Simulation summary

Crystal & Space group & Functional & Cell volume per atom [A^3/atom] \\
\hline
LiNi8 & I4/mmm & r2SCAN meta-GGA & 10.5 \\